Computed values

At the HSE06+D3 level, Ga2Se5 in No. 15 shows a magnetic moment per atom of 0.00 Bohr magnetons per atom.
According to r2SCAN+U, EuCu(CO3)2 in No. 15 has a magnetic moment per atom of 0.60 Bohr magnetons per atom.
According to r²SCAN, Sr15Pd5O24 in No. 155 has a magnetic moment per atom of 0.00 Bohr magnetons per atom.
According to r²SCAN, RhPt6Ga in No. 69 has a magnetic moment per atom of 0.10 Bohr magnetons per atom.